Simulation summary

| compound | space group | theory | result |
|---|---|---|---|
| As2BaCa | P-6m2, no. 187 | r2SCAN | volume of the unit cell 126.2 Å³; number of atoms in the cell 4; volume per atom 31.56 Å³ |
| AlNi2Ta | Immm, no. 71 | r2SCAN | cell volume 104.5 Å³; number of atoms in the cell 8; volume per atom 13.07 Å³ |
| Cd4S3Se | Amm2, no. 38 | LDA | unit cell volume (16 atoms) 402.4 Å³; volume per atom 25.15 Å³ |
| lithium amide | P2_12_12, no. 18 | vdW-DF3-opt2 | unit-cell volume (8 atoms) 60.48 Å³ |
| NiO5Te2 | C2/c, no. 15 | r2SCAN+U | cell volume 1036 Å³; number of atoms in the cell 64 |
| GaRhV | I4mm, no. 107 | r2SCAN | cell volume (Z = 2) 81.32 Å³ |
| AlMo8Ni3Rh4 | I4/mmm, no. 139 | PET-OMat-S (machine-learned potential) | conventional cell volume 455.8 Å³; number of formula units Z 2 |
| C2GdRu | Cmcm, no. 63 | r2SCAN | unit cell volume (Z = 4) 210.9 Å³ |
| Bi4Cl3IS4 | Pm, no. 6 | r2SCAN+D3(BJ) | volume of the conventional unit cell 326.7 Å³; number of formula units Z 1; volume per atom 27.22 Å³ |
| BaCu2S2 | P-3m1, no. 164 | HSE06 | unit-cell volume 102.5 Å³; number of formula units Z 1 |
| Br6Mo | R-3, no. 148 | r2SCAN+rVV10 | unit cell volume (hexagonal axes) 598.9 Å³; number of formula units Z 3 |
| ScMn2B | Cmcm | r2SCAN | volume of the conventional unit cell 208.2 Å³; number of formula units Z 4 |